Simulation summary

Calculations on Fe<sub>4</sub>GeTe in P-62m with r2SCAN yield a net magnetic moment of 10.05 μB per formula unit.